Calculated properties

[r2SCAN+rVV10] monoclinic LiInTeS (Cc): magnitude of CQ(S) = 16.2 MHz, maximum sulfur nuclear quadrupole resonance (NQR) frequency = 9.07 MHz
[r2SCAN + SOC] rhombohedral CdGaSbTe (R3m), n-type carriers (remark: The undoped crystal's own electrons and holes change the coefficient by 10 μV/K or more up to 10¹⁸ per cm³ at 600 K and up to 10¹⁸ at 900 K, and the second set's often at heavier doping and lower temperature too. Those values hang on the gap, and on giving electrons and holes the same relaxation time. r2SCAN usually makes a gap too narrow. HSE06 gives these bands a gap of 0.41 eV): maximum power factor divided by relaxation time at room temperature with a Seebeck coefficient magnitude of at least 100 μV/K = 0.60 ×10¹⁰ W/(m K² s), maximum power factor divided by relaxation time at 600 K with a Seebeck coefficient magnitude of at least 100 μV/K = 2.7 ×10¹⁰ W/(m K² s)
[DFT (PBEsol)] rhombohedral PtPd3Ga4 (R3), Co at the Pd position (CoPd), substitution level 1/12: density of states within about 0.4 eV of the Fermi energy = 0.343 states/eV per atom
[DFT (r2SCAN)] triclinic Cu2ZnSnSeS3 (P1), at a temperature of 300 K: median heat-carrier MFP = 220 nm, median vg of heat-carrying phonons = 2.6 km/s, median heat-carrier lifetime = 79 ps
[hybrid DFT (HSE06)] trigonal BaZr(AsO4)2 (P-3): calculated Eg^dir = 6.17 eV, calculated fundamental gap including spin–orbit effects = 6.06 eV
[hybrid DFT (HSE06)] trigonal MgRhPuO6 (P-31c): calculated Eg^dir = 1.95 eV
[r2SCAN + SOC] monoclinic C19H13BF2N2O2 (Cc): spin-splitting energy ΔE (VB) = 0.00 meV, spin-splitting energy ΔE (CB) = 0.00 meV
[DFT (r2SCAN)] orthorhombic PtSiS (Pca2_1), temperature: 300: lattice thermal conductivity along the most conductive direction at room temperature (BTE, r2SCAN) = 41.72 W/mK, isotope-pure κph at room temperature, averaged over directions (BTE, r2SCAN) = 36.48 W/mK, Γ_4ph/Γ_total of heat-carrying phonons at room temperature (r2SCAN, BTE) = 3.9 %, phonon MFP at 50% of cumulative κL at room temperature from the Boltzmann transport equation with r2SCAN = 207.0 nm, lattice contribution to the thermal conductivity along a at room temperature (Boltzmann transport, r2SCAN functional) = 38.10 W/mK, κL along b at room temperature (r2SCAN, phonon BTE) = 26.60 W/mK